KRa4F10 (space group I4/m) by r2SCAN meta-GGA → D(EF) with spin-orbit interaction 1.00 per eV per atom
calcium disilicide (space group P4_332) by r2SCAN meta-GGA → σ_abs/V for a small spherical nanoparticle in water at λ = 400–700 nm 8.6 μm²/μm³, σ_abs/V for a small spherical nanoparticle in water at λ = 700–1350 nm 1.7 μm²/μm³
PuIr4B4 (space group P42/n) by r2SCAN meta-GGA → principal EFG component Vzz at the B site 1.36 ×10²¹ V/m², EFG asymmetry (B) 0.70, magnitude of e²qQ/h at the B site 1.33 MHz, position of the highest-frequency peak in the boron NQR spectrum 0.719 MHz
TiMoMgC (space group P6_3mc) by PET-OMat-S (machine-learned potential) → E_f -0.28 eV atom⁻¹
GaSb(100)/Rh interface by r2SCAN meta-GGA → interface energy per unit area -0.388 J m⁻²
AgIn2 (space group Fm-3m), on the lattice of CuIn2 by HSE06 hybrid DFT → calculated band-gap energy 0.00 eV [expt.: unstrained AgIn2 (C16, I4/mcm): band gap = 0 eV (a metal, no gap)]
Al3PSb2 (space group I-4m2), -0.5% biaxial strain in the (110) plane by GGA-PBEsol → minimum optical phonon frequency ω_min at the Γ point (imaginary modes negative) 56.90 cm^-1, direction-averaged lattice contribution to the thermal conductivity at 300 K 22.19 W/(m·K), κL perpendicular to c at 300 K 24.89 W/(m·K), lattice thermal conductivity (κxx + κyy + κzz)/3 at 300 K with one isotope per element 22.48 W/(m·K)
BiWO4 (space group Cmcm) by r2SCAN meta-GGA → shear modulus μ 69 GPa, Young's modulus E 179 GPa
Ir2MoAl (space group P4/mmm) by r2SCAN meta-GGA → lightness (L*) 83, a* coordinate in CIELAB color space -4, yellowness (b*) 5, chroma C* 6
C20H12N2O8 (space group P-1) by r2SCAN+rVV10 shifted to the HSE06 gap → long-wavelength index of refraction 1.90, ε∞ 3.60, index of refraction at 589 nm 2.08, optical anisotropy Δn in the long-wavelength limit 0.722, Δn(589 nm) 0.960, direct optical absorption onset E_onset at 1 μm⁻¹ 2.13 eV
Bi2In4S9 (space group P-3c1), small hole polaron by r2SCAN meta-GGA (remark: no self-trapped carrier was found) → energy gain upon self-trapping 0.00 eV
Ni(NO3)2 (space group Pa-3) by r2SCAN+U → E above hull 0.0 meV per atom, D_calc 2.98 g/cm^3
AgPt2Se3 (space group P-3m1) by r2SCAN meta-GGA → vibrational free energy at 50 K 26 meV per atom, vibrational free energy at 100 K 20 meV per atom, vibrational free energy at 200 K -3 meV per atom, vibrational free energy at 298 K -37 meV per atom, vibrational free energy at 600 K -186 meV per atom, vibrational free energy at 1000 K -443 meV per atom
RbHgF (space group P4/nmm) by r2SCAN+rVV10 → E above hull 102 meV per atom, crystal binding energy relative to isolated atoms 2.66 eV atom⁻¹, D_calc 6.73 g/cm^3, spin-orbit-corrected formation energy per atom -1.824 eV atom⁻¹
LaNiO2(O2) (space group P-1) by r2SCAN+U and HSE06 → static relative permittivity 14.8
Cs4La3PuTe8 (space group R-3m) by r2SCAN+rVV10 shifted to the HSE06 gap → calculated E_onset − Eg 0.23 eV, direct optical absorption onset E_onset at 10 μm⁻¹ 3.35 eV, direct absorption coefficient at 589 nm 0.45 per μm, ideal PCE at 0.5 μm absorber thickness (direct transitions only) 14.3 %
BaHfSe3 (space group P-1) by r2SCAN+rVV10 → bulk elastic modulus 39 GPa
Nb3Se2 (space group I4/mmm) by GGA-PBEsol → square-wire resistivity ρ (w = 8 nm, T = 300 K, SOC included) 29.2 μΩ cm
BaIr4S8 (space group C2/m) by r2SCAN meta-GGA → average atomic basin volume of barium from Bader analysis 25.5 Å3, average atomic basin volume of iridium from Bader analysis 15.8 Å3, average atomic basin volume of sulfur from Bader analysis 19.0 Å3
Cs2MnZrSe4 (space group Fddd) by r2SCAN+rVV10 → volume 35.9 Å^3/atom
Mn3WO6 (space group R-3), -1.5% uniaxial strain along [11-20] by Hartree-Fock (remark: not the ground state) → magnetic moment 1.50 Bohr magnetons per atom
BaZnSb2 (space group Pnma) by r2SCAN+rVV10 → total solar absorptance of an opaque surface 57 %, visible light transmittance of a 10 nm film 37 %, spectral width of the indefinite-permittivity range 0.00 eV, average interband ε₂ between 800 and 2500 nm 15
NdCoAsO (space group P4/nmm) by r2SCAN meta-GGA → lightness (L*) 66, a* coordinate in CIELAB color space 1, yellowness (b*) 6, chroma C* 6
C4H4O2 (space group P2_1), at 2 GPa by PBEsol+D3(BJ) → electron band mass 1.65 m0